AlNiF6 in C2/m, monoclinic (at the lattice parameters of PtAlF6) was studied in r2SCAN+rVV10, where its magnetization M equals 0.1 μ_B/atom. YLa3O6 in Ia-3, cubic was studied in HSE, where its magnetization M equals 0.0 μ_B/atom. RbCdPuS3 in P21/m was studied in r2SCAN+rVV10, where its magnetization M equals 0.8 μ_B/atom. Within r²SCAN, MnCu4Te3Se in Cm, monoclinic is found to have a magnetization M of 0.4 μ_B/atom. Within r2SCAN+rVV10, CuF3 in C2/m, monoclinic ((001) in-plane biaxial strain of -1.6%) is found to have a magnetization M of 0.5 μ_B/atom. L12 Cu3Pt was studied in r²SCAN, where its magnetization M equals 0.0 μ_B/atom. V3Hg2Ba2TlO12 in I4_1/acd, tetragonal was studied in r²SCAN, where its magnetization M equals 0.0 μ_B/atom. Within r²SCAN, Al2Ni in I4/mmm, tetragonal is found to have a magnetization M of 0.0 μ_B/atom. Within r2SCAN+rVV10, geminite (CuHAsO4·H2O) is found to have a magnetization M of 0.0 μ_B/atom. Be3MgTe4 in Pmc2_1, orthorhombic was studied in r2SCAN+rVV10, where its magnetization M equals 0.0 μ_B/atom. V2Ba3O3S4 in P6_3, hexagonal was studied in r²SCAN, where its magnetization M equals 0.2 μ_B/atom. Within r2SCAN+rVV10, C9H11ClCuN6 in Pmn2_1, orthorhombic is found to have a magnetization M of 0.0 μ_B/atom.